Calculated properties

r2SCAN meta-GGA run on Li2TmZn4 (P63/mmc, #194) (remark: 4f moments left out) finished: total magnetic moment per formula unit = 0.00 μB
HSE06 hybrid DFT run on Y2CS (R-3m, #166) finished: total magnetic moment = 0.00 μB/formula unit
DFT-LDA run on Cu2FeSnS4 (copper iron tin sulfide) (Fmm2, #42) finished: total spin moment = 0.00 μB/formula unit
r²SCAN+rVV10 run on Tl2Au2ThTe4 (C2/m) finished: magnetic moment per formula unit = 0.00 μB
r²SCAN+U+rVV10 run on Ag3Mn2Br8 (C2/m, #12) finished: magnetic moment per formula unit = 9.00 μB
vdW-DF-cx run on LaOs2 (P63/mmc, #194) finished: magnetic moment per formula unit = 0.00 μB
r²SCAN+rVV10 run on CsRhTe2 (P63/mmc, #194) finished: magnetic moment = 0.00 μB per formula unit
HSE06 hybrid DFT run on Zr3CoNi2Zn3 (P-62m, #189) (remark: another spin order may be lower) finished: net moment = 0.87 μB/formula unit